{"formula": "CoFeY", "sg": "P-6m2", "xc": "DFT (r2SCAN)", "distance to the convex hull [meV atom⁻¹]": 187, "atomization energy per atom [eV/atom]": 4.46, "density of states at the Fermi energy [per eV per atom]": 0.17, "γ_band [mJ/(mol K²)]": 1.23, "crystal density [g/cc]": 6.35}